First-principles data

rhombohedral Mo2ZnC in #160 was studied in DFT-r2SCAN (remark: metallic, and in good metals electrons carry most of the heat), where its bulk over shear modulus equals 1.79, its longitudinal sound speed equals 6.31 km/s, its transverse sound speed equals 3.57 km/s, its mean sound speed equals 3.97 km/s, its Debye temperature equals 501 K and its minimum lattice thermal conductivity equals 1.3 W/(m K).
hexagonal Mo2Te3Se in #187 was studied in r²SCAN+rVV10, where its bulk over shear modulus equals 1.36, its longitudinal sound speed equals 3.35 km/s, its transverse sound speed equals 2.04 km/s, its mean sound speed equals 2.25 km/s, its Debye temperature equals 231 K and its minimum lattice thermal conductivity equals 0.49 W/(m K).